Ba₃OS₂ [P3̄m1] by DFT-r2SCAN => hole effective mass (harmonic mean over directions) 0.705 m₀
C₂₆H₁₂S₈ [P1̄], at 1 GPa by r2SCAN+D3(BJ) (remark: doubtful) => hole effective mass (harmonic mean over directions) 0.918 m₀
Al₂SnO₅ (aluminum tin oxide) [Pnnm] by SCAN => hole effective mass (harmonic mean over directions) 2.409 m₀
O₈SiSr₆ [Fm3̄m] by DFT-r2SCAN => hole effective mass (harmonic mean over directions) 1.325 m₀